Computed values

DFT-r2SCAN gives cubic Ba12Ag6Al (space group Im-3) a formation energy of -0.16 eV per atom.

DFT-HSE06 gives rhombohedral W4C3 (space group R3m) (remark: doubtful: it includes the strain energy of another functional's geometry) a formation energy of 0.17 eV per atom.

r²SCAN+rVV10 predicts that monoclinic CuSnSbSe3 (space group P21/m) has a formation energy of -0.26 eV per atom.

DFT-PBEsol gives Cd2Hf7O16 (space group R-3) a formation energy of -3.22 eV per atom.

DFT-r2SCAN predicts that tetragonal rubidium hexafluorogermanate (Rb2GeF6) (space group I-42m) has a formation energy of -2.58 eV per atom.

r²SCAN+rVV10 predicts that tetragonal LaIn2Sb (space group P4/mmm) has a formation energy of -0.69 eV per atom.

DFT-r2SCAN gives orthorhombic Y2Co2Sn (space group Cmmm) a formation energy of -0.41 eV per atom.

DFT-r2SCAN predicts that hexagonal Ta3AsTe3 (space group P63/m) has a formation energy of -0.46 eV per atom.